First-principles data

Formula & Theory & Mass density [g/cm³] & Energy above the convex hull of competing phases [meV atom⁻¹] & Cohesion energy [eV atom⁻¹] & Total DOS at the Fermi energy [per eV per atom] \\
\hline
ThCr2Si2-type Co₂SrP₂ & r2SCAN+rVV10 & 5.46 & -72 & 4.66 & 0.48 \\